First-principles data

formula; symmetry; system; functional; result; experimental value
NaCl-type ScP; -; at 8 GPa; DFT-r2SCAN; "density of states within about 0.2 eV of the Fermi energy 0.108 states/eV per atom; direction-averaged Drude plasma frequency 3.130 eV; direction-averaged ρλ 39.73 10⁻¹⁶ Ω m²"; -
Cu3Au-type Pt3In; -; -; vdW-DF-C09; "density of states within about 0.2 eV of the Fermi energy 0.754 states/eV per atom; avg. Fermi velocity vF 3.947 10⁵ m/s"; -
fluorite-type CoSi2; Fm-3m; -; DFT-PBEsol; "density of states within about 0.2 eV of the Fermi energy 0.339 states/eV per atom; avg. Fermi velocity vF 7.560 10⁵ m/s; shear modulus (VRH average) 72.93 GPa; Hill-averaged Young's modulus 194.5 GPa; C11 262.3 GPa; C12 160.9 GPa"; Young's modulus = 160 GPa, C11 = 225 GPa (single crystal, 298 K, ultrasonic), C12 = 138 GPa (single crystal, 298 K, ultrasonic)
LaCu2Si2; I4/mmm; -; DFT-r2SCAN; "density of states within about 0.2 eV of the Fermi energy 0.273 states/eV per atom; direction-averaged Drude plasma frequency 4.999 eV; ωp (basal plane) 4.978 eV; c-axis unscreened plasma energy 5.040 eV; direction-averaged ρλ 15.38 10⁻¹⁶ Ω m²; (ρλ)_ab 16.26 10⁻¹⁶ Ω m²"; -
TiNbCN; I41md; -; DFT-r2SCAN; density of states within about 0.2 eV of the Fermi energy 0.330 states/eV per atom; -
TiMo3; P2/m, No. 10; -; LDA (VWN); "density of states within about 0.2 eV of the Fermi energy 0.788 states/eV per atom; avg. Fermi velocity vF 4.730 10⁵ m/s"; -
NbSe2; -; 2D sheet; DFT (LDA); density of states within about 0.2 eV of the Fermi energy 0.868 states/eV per atom; -
ordered W0.5Mo0.5; -; (001) slab, about 9 Å thick ({110} on the underlying cubic axes); DFT-PBE; density of states within about 0.2 eV of the Fermi energy 0.831 states/eV per atom; -
B2 CoAl; Pm-3m, No. 221; +2.25% uniaxial strain along [110], other dimensions held; DFT-PBEsol; "density of states within about 0.2 eV of the Fermi energy 0.425 states/eV per atom; direction-averaged Drude plasma frequency 3.967 eV; direction-averaged ρλ 17.35 10⁻¹⁶ Ω m²; ΔE vs. the undeformed cell 6.472 meV atom⁻¹; uniaxial stress σ (positive in tension) 7.910 GPa"; -
AlB2-type YB2; P6/mmm, No. 191; -; r2SCAN+SOC; "density of states within about 0.2 eV of the Fermi energy 0.284 states/eV per atom; avg. Fermi velocity vF 6.535 10⁵ m/s; direction-averaged Drude plasma frequency 5.259 eV; ωp (basal plane) 5.468 eV; c-axis unscreened plasma energy 4.813 eV; direction-averaged ρλ 12.05 10⁻¹⁶ Ω m²"; -
gamma-TiAl; -; -0.8% uniaxial strain along [110]; DFT-PBE; "density of states within about 0.2 eV of the Fermi energy 0.898 states/eV per atom; avg. Fermi velocity vF 3.702 10⁵ m/s"; -
L12 ScGa3; Pm-3m; -; LDA (VWN); density of states within about 0.2 eV of the Fermi energy 0.432 states/eV per atom; -
HfMoCO; P3m1, No. 156; -; DFT-PBEsol; "density of states within about 0.2 eV of the Fermi energy 0.377 states/eV per atom; avg. Fermi velocity vF 2.402 10⁵ m/s; shear modulus (VRH average) 127.3 GPa; Hill-averaged Young's modulus 329.2 GPa; C11 445.7 GPa; C12 182.9 GPa"; -
AuCuSn2; P-3m1, No. 164; -; DFT-r2SCAN; "density of states within about 0.2 eV of the Fermi energy 0.307 states/eV per atom; avg. Fermi velocity vF 11.83 10⁵ m/s; shear modulus (VRH average) 32.11 GPa; Hill-averaged Young's modulus 86.03 GPa; C11 121.0 GPa; C12 79.26 GPa"; -
bcc Fe; -; (111) surface plane, 8.9 Å film; DFT-PBE; "density of states within about 0.2 eV of the Fermi energy 1.132 states/eV per atom; degree of spin polarisation around EF 4.69 %; highest spin moment of any atom 2.976 μB"; -
h-ZrRuP; P-62m, No. 189; -; DFT-r2SCAN; density of states within about 0.2 eV of the Fermi energy 0.581 states/eV per atom; -
LuCu2Si2; I4/mmm, No. 139; on the lattice of CaCu2Si2; PBE+SOC; density of states within about 0.2 eV of the Fermi energy 0.240 states/eV per atom; -
YNi2Si2; I4/mmm, No. 139; -; DFT-PBEsol; "density of states within about 0.2 eV of the Fermi energy 0.619 states/eV per atom; shear modulus (VRH average) 74.65 GPa; Hill-averaged Young's modulus 191.8 GPa; C11 249.2 GPa; C12 71.73 GPa; C13 114.3 GPa"; -
AlNi; R-3m, No. 166; -; DFT-PBE; "density of states within about 0.2 eV of the Fermi energy 0.393 states/eV per atom; avg. Fermi velocity vF 6.399 10⁵ m/s"; -
CuAl; P2/m, No. 10; on the lattice of AgAl; DFT-r2SCAN; density of states within about 0.2 eV of the Fermi energy 0.371 states/eV per atom; -
rock salt ZrC; -; +1.12% shear strain between [110] and [001]; revPBE; "density of states within about 0.2 eV of the Fermi energy 0.155 states/eV per atom; avg. Fermi velocity vF 5.510 10⁵ m/s; direction-averaged Drude plasma frequency 3.172 eV; direction-averaged ρλ 31.72 10⁻¹⁶ Ω m²; ΔE vs. the undeformed cell 0.800 meV atom⁻¹; shearing stress 1.726 GPa"; -
SbI; P63/mmc; -; DFT-PBEsol; density of states within about 0.2 eV of the Fermi energy 0.543 states/eV per atom; -
L12 ScAl3; -; -; TPSS; "density of states within about 0.2 eV of the Fermi energy 0.312 states/eV per atom; avg. Fermi velocity vF 7.639 10⁵ m/s"; -
NbSSe; -; 2D sheet, two layers, parallel, Se over Nb; PBE+D3(BJ); "density of states within about 0.2 eV of the Fermi energy 0.874 states/eV per atom; interlayer binding energy Eb of the two sheets 0.542 J/m2"; -